r²SCAN predicts that Ga2Al2SrBaO8 (P-3) ((0001) plane strained biaxially by +0.5%) has a softest optical mode frequency at q = 0 (negative if unstable) of 69.14 1/cm, an orientationally averaged electronic relative permittivity ε_r,∞ of 3.070, a n_avg (long-wavelength limit, mean over directions) of 1.752 and a n_e − n_o of -0.047.